First-principles data

With HSE06 hybrid DFT, we obtain for Be4O7Se (P1) a calculated band gap of 5.2 eV.
Calculations on CoCuIn2Se5 (I-42d) with r²SCAN+rVV10 yield a ΔHf of -0.4 eV/atom.
Calculations on glassy silver-tellurium-selenium (6 at.% Ag, 87 at.% Te and 7 at.% Se) with r²SCAN+rVV10 (remark: a learned potential made the glass) yield a dens. of 5.95 g/cm3.
Calculations on BaPd2S4 (P21/m) with DFT (PBEsol) yield a mh* (harmonic average over directions) of 1.166 m₀.
With r2SCAN meta-GGA, we obtain for MnNiPt3 (Cmcm) a magnetic moment per atom of 0.0 μ_B/atom.
Calculations on GeO6Pt2 (C2/m) (T = 300 K) with r²SCAN+rVV10 yield a heat-carrier mean free path (median) of 130 nm, a median group velocity of heat-carrying phonons of 3.8 km/s and a median phonon scattering time for heat-carrying modes of 32 ps.
Calculations on Mn on Ti's site in amorphous TiO2 (mean over sites) with HSE06 hybrid DFT (remark: this method missed its lab check; a learned potential made the glass) yield an E_vert(-2→-1) referenced to the valence band maximum of 1.51 eV and a vertical trap depth below the conduction band edge for q = -2 → -1 of 2.73 eV.
With r2SCAN meta-GGA, we obtain for Co8Sc3Zr (R3m) a resistivity × MFP, worst axis of 15.6 ×10⁻¹⁶ Ω m² and a degree of transport spin polarisation of 34 %.